Simulation summary

| Crystal | Symmetry | Method | Result |
|---|---|---|---|
| cubic Pd3Zr | Pm-3m | r²SCAN | phonon-limited resistivity at 300 K along the best direction in r2SCAN 17.34 μΩ cm; ratio of the highest to the lowest resistivity by direction in r2SCAN 1; phonon-limited resistivity at 77 K by Ziman's formula in r2SCAN 2.86 μΩ cm; rise of the phonon-limited resistivity with temperature at 300 K in r2SCAN 0.36 % per K; Drude lifetime of the electrons at 300 K in r2SCAN 41.0 fs; plasma energy in r2SCAN 2.62 eV |
| tetragonal Al2Cu2La | I4/mmm | r²SCAN | phonon-limited resistivity at 300 K along the best direction in r2SCAN 16.43 μΩ cm; ratio of the highest to the lowest resistivity by direction in r2SCAN 1.85; phonon-limited resistivity at 77 K by Ziman's formula in r2SCAN 3.23 μΩ cm; rise of the phonon-limited resistivity with temperature at 300 K in r2SCAN 0.362 % per K; Drude lifetime of the electrons at 300 K in r2SCAN 9.2 fs; plasma energy in r2SCAN 5.25 eV |
| tetragonal BaCu6P2 | P4/mmm | r²SCAN | phonon-limited resistivity at 300 K along the best direction in r2SCAN 16.21 μΩ cm |
| MgCu2-type Al2Ca | - | r²SCAN | phonon-limited resistivity at 300 K along the best direction in r2SCAN 10.13 μΩ cm; ratio of the highest to the lowest resistivity by direction in r2SCAN 1; phonon-limited resistivity at 77 K by Ziman's formula in r2SCAN 1.00 μΩ cm; rise of the phonon-limited resistivity with temperature at 300 K in r2SCAN 0.39 % per K; Drude lifetime of the electrons at 300 K in r2SCAN 13.4 fs; plasma energy in r2SCAN 6.01 eV |
| CaNbB4 | P6/mmm | r²SCAN | phonon-limited resistivity at 300 K along the best direction in r2SCAN 18.44 μΩ cm; ratio of the highest to the lowest resistivity by direction in r2SCAN 5.49; phonon-limited resistivity at 77 K by Ziman's formula in r2SCAN 1.45 μΩ cm; rise of the phonon-limited resistivity with temperature at 300 K in r2SCAN 0.496 % per K; Drude lifetime of the electrons at 300 K in r2SCAN 8.7 fs; plasma energy in r2SCAN 4.71 eV |
| CaPd2Au | P4/mmm | r²SCAN | phonon-limited resistivity at 300 K along the best direction in r2SCAN 5.08 μΩ cm; ratio of the highest to the lowest resistivity by direction in r2SCAN 1.37; phonon-limited resistivity at 77 K by Ziman's formula in r2SCAN 1.17 μΩ cm; rise of the phonon-limited resistivity with temperature at 300 K in r2SCAN 0.35 % per K; Drude lifetime of the electrons at 300 K 28.8 fs; plasma energy in r2SCAN 5.24 eV |
| CaRu2Al2B | P4/mmm | r²SCAN | phonon-limited resistivity at 300 K along the best direction in r2SCAN 19.42 μΩ cm; ratio of the highest to the lowest resistivity by direction in r2SCAN 1.02; phonon-limited resistivity at 77 K by Ziman's formula in r2SCAN 2.40 μΩ cm; rise of the phonon-limited resistivity with temperature at 300 K 0.39 % per K; Drude lifetime of the electrons at 300 K in r2SCAN 15.0 fs; plasma energy in r2SCAN 4.08 eV |
| orthorhombic Cu5LiP2 | Immm | r²SCAN | phonon-limited resistivity at 300 K along the best direction in r2SCAN 11.46 μΩ cm |
| tetragonal H2IrLu2 | I4/mmm | r²SCAN | phonon-limited resistivity at 300 K along the best direction in r2SCAN 10.43 μΩ cm; ratio of the highest to the lowest resistivity by direction in r2SCAN 1.11; phonon-limited resistivity at 77 K by Ziman's formula in r2SCAN 1.90 μΩ cm; rise of the phonon-limited resistivity with temperature at 300 K in r2SCAN 0.394 % per K; Drude lifetime of the electrons at 300 K in r2SCAN 26.3 fs; plasma energy in r2SCAN 4.15 eV |
| tetragonal MgNa2P | P4/nmm | r²SCAN | phonon-limited resistivity at 300 K along the best direction in r2SCAN 8.80 μΩ cm; ratio of the highest to the lowest resistivity by direction in r2SCAN 70.50; phonon-limited resistivity at 77 K by Ziman's formula in r2SCAN 2.38 μΩ cm; rise of the phonon-limited resistivity with temperature at 300 K in r2SCAN 0.353 % per K; Drude lifetime of the electrons at 300 K in r2SCAN 50.5 fs; plasma energy in r2SCAN 2.72 eV |
| orthorhombic Pd2Sr2Zn | Immm | r²SCAN | phonon-limited resistivity at 300 K along the best direction in r2SCAN 9.95 μΩ cm |
| fluorite-type AuIn2 | - | r²SCAN | phonon-limited resistivity at 300 K along the best direction in r2SCAN 7.82 μΩ cm; ratio of the highest to the lowest resistivity by direction in r2SCAN 1; phonon-limited resistivity at 77 K by Ziman's formula in r2SCAN 1.68 μΩ cm; rise of the phonon-limited resistivity with temperature at 300 K in r2SCAN 0.34 % per K; Drude lifetime of the electrons at 300 K in r2SCAN 11.0 fs; plasma energy in r2SCAN 7.55 eV |